We ran RPBE on CaI2 (calcium iodide) (space group P-3m1) and found that its conventional cell volume (3 atoms) is 162.4 Å³. When AlBAs2 (space group P-4m2) is calculated with PBE+D3, the conventional cell volume is 73.11 Å³ and the number of formula units Z is 1. When Be2MgSe3 (space group Cmc2_1) is calculated with r²SCAN, the conventional cell volume (Z = 4) is 476.9 Å³. When hcp erbium metal is calculated with GGA-PBEsol, the conventional cell volume is 61.30 Å³ and the number of atoms in the cell is 2.